Simulation summary

1. ordered SnSe0.25S0.75 in Pm, No. 6: r2SCAN+rVV10 elastic constant C46 0.2 GPa
2. β-Ag2Se: DFT-r2SCAN elastic constant C11 84.1 GPa, elastic constant C12 62.4 GPa, elastic constant C13 60.1 GPa, elastic constant C22 97.3 GPa, elastic constant C23 55.9 GPa, elastic constant C33 66.2 GPa
3. Ga9Cu2Ca3 in Immm, No. 71: DFT-r2SCAN elastic constant C11 140 GPa, elastic constant C12 52.3 GPa, elastic constant C13 29.3 GPa, elastic constant C33 133 GPa
4. W5V5Si6 in Cm, No. 8: DFT-r2SCAN elastic constant C44 125 GPa, elastic constant C55 159 GPa, elastic constant C66 126 GPa, elastic constant C15 3.2 GPa, elastic constant C25 0.4 GPa, elastic constant C35 0.9 GPa
5. Ca2IrPd3Ge4 in P-4m2: DFT-r2SCAN elastic constant C11 151 GPa, elastic constant C12 73.6 GPa, elastic constant C13 96.5 GPa, elastic constant C33 171 GPa, elastic constant C44 43.8 GPa, elastic constant C66 47.8 GPa
6. Ta3NbFe8 in R3m: DFT-r2SCAN elastic constant C11 336 GPa, elastic constant C12 126 GPa, elastic constant C13 119 GPa, elastic constant C33 347 GPa, elastic constant C44 91.1 GPa, elastic constant C14 -16.0 GPa
7. InLa2Se in Cmcm, No. 63: r2SCAN+rVV10 elastic constant C44 21.6 GPa, elastic constant C55 61.8 GPa, elastic constant C66 22.5 GPa
8. C14H21NO in P2_1, No. 4: r2SCAN+rVV10 elastic constant C46 -1.0 GPa
9. Cu5Sb in Cmmm, No. 65: DFT-r2SCAN elastic constant C11 181 GPa, elastic constant C12 114 GPa, elastic constant C13 103 GPa, elastic constant C22 156 GPa, elastic constant C23 113 GPa, elastic constant C33 180 GPa
10. PtRhNb2 in I4/mmm, No. 139: DFT-r2SCAN elastic constant C11 308 GPa, elastic constant C12 244 GPa, elastic constant C13 166 GPa, elastic constant C33 429 GPa, elastic constant C44 134 GPa, elastic constant C66 155 GPa
11. BiK2RbBr6 in R3, No. 146: r2SCAN+rVV10 elastic constant C11 22.1 GPa, elastic constant C12 15.9 GPa, elastic constant C13 11.7 GPa, elastic constant C33 13.7 GPa, elastic constant C44 5.3 GPa, elastic constant C14 -1.1 GPa
12. ZnIr2Ca2Ge3 in Cm, No. 8: DFT-r2SCAN elastic constant C11 100 GPa, elastic constant C12 39.7 GPa, elastic constant C13 23.2 GPa, elastic constant C22 182 GPa, elastic constant C23 90.3 GPa, elastic constant C33 100 GPa
13. Ba2Ir3 in Cmce: DFT-r2SCAN elastic constant C44 26.0 GPa, elastic constant C55 35.2 GPa, elastic constant C66 22.0 GPa
14. C9H10ClNO3 in Cc: r2SCAN+rVV10 (remark: elastically unstable) elastic constant C44 -1.7 GPa, elastic constant C55 9.8 GPa, elastic constant C66 6.0 GPa, elastic constant C15 -0.8 GPa, elastic constant C25 3.8 GPa, elastic constant C35 -6.7 GPa
15. Fe2NiZnN in Cmmm: DFT-r2SCAN elastic constant C11 333 GPa, elastic constant C12 130 GPa, elastic constant C13 105 GPa, elastic constant C22 278 GPa, elastic constant C23 113 GPa, elastic constant C33 329 GPa
16. Bi2La4N2S in C2/m, No. 12: r2SCAN+rVV10 elastic constant C44 37.6 GPa, elastic constant C55 13.3 GPa, elastic constant C66 38.5 GPa, elastic constant C15 10.1 GPa, elastic constant C25 3.5 GPa, elastic constant C35 2.7 GPa
17. NpAgKS3 in Cmcm, No. 63: DFT-r2SCAN elastic constant C44 6.9 GPa, elastic constant C55 29.1 GPa, elastic constant C66 14.3 GPa
18. InY3O in P1, No. 1: r2SCAN+rVV10 elastic constant C11 111 GPa, elastic constant C12 43.5 GPa, elastic constant C13 31.8 GPa, elastic constant C22 114 GPa, elastic constant C23 45.5 GPa, elastic constant C33 84.3 GPa
19. Ge4Se9 in Pca2_1, No. 29: r2SCAN+rVV10 and r2SCAN elastic constant C11 54.7 GPa, elastic constant C12 9.2 GPa, elastic constant C13 3.0 GPa, elastic constant C22 47.7 GPa, elastic constant C23 4.8 GPa, elastic constant C33 15.5 GPa
20. Zn2Sb in C2/m, No. 12: DFT-r2SCAN (remark: elastically unstable) elastic constant C44 8.3 GPa, elastic constant C55 35.6 GPa, elastic constant C66 9.2 GPa, elastic constant C15 6.4 GPa, elastic constant C25 1.4 GPa, elastic constant C35 10.1 GPa
21. ScMgRhPt in F-43m: DFT-r2SCAN elastic constant C11 154 GPa, elastic constant C12 137 GPa, elastic constant C44 71.0 GPa
22. Al3Ga2ZnTa2 in P-4m2, No. 115: DFT-r2SCAN elastic constant C11 252 GPa, elastic constant C12 117 GPa, elastic constant C13 65.4 GPa, elastic constant C33 273 GPa, elastic constant C44 109 GPa, elastic constant C66 146 GPa
23. AgSn3Se4 in Cmmm: r2SCAN+rVV10 elastic constant C11 87.3 GPa, elastic constant C12 36.6 GPa, elastic constant C13 60.4 GPa, elastic constant C22 119 GPa, elastic constant C23 34.2 GPa, elastic constant C33 93.4 GPa
24. SnGa3Sc4 in Imm2, No. 44: DFT-r2SCAN elastic constant C44 34.1 GPa, elastic constant C55 46.2 GPa, elastic constant C66 81.4 GPa